First-principles data

## Ti6Mn5Pt (Immm)
r2SCAN meta-GGA results
calculated Eg^SOC: 0.00 eV

## Ag₃Pd (Pmmn, No. 59)
optB86b-vdW results
calculated band gap Eg: 0.00 eV

## CaMg₂NSb (P4/mmm, No. 123)
r2SCAN meta-GGA results
average volume per atom: 18.6 Å3/atom

## A15 Nb₃Si (Pm-3n, No. 223), (110) slab, outermost layer half a plane of Si, subsurface Nb
r2SCAN meta-GGA results
vacuum work function: 4.17 eV

## Ba₂CaSb₄Sn₂ (C2/m, No. 12)
r2SCAN+rVV10 results
average imaginary part of the interband relative permittivity (800–2500 nm): 21

## Cmce P(010) deposited on Fd-3m Ge(110)
r2SCAN+rVV10 results
work of separation: 0.479 J m-2
shortest nearest-neighbor distance across the interface: 2.43 Å
interface dipole: 0.181 eV

## Bi₃Ca₅F (I4/mcm, No. 140), Ca self-interstitial, in the growth that favours it most
r2SCAN+rVV10 with HSE06 band edges results
remark: further charges may be stable
defect formation energy E^f for a mid-gap Fermi level: 3.19 eV

## Ac₂CaNpO₆ (P2₁/c, No. 14)
r2SCAN+U results
average volume per atom: 16.4 Å3/atom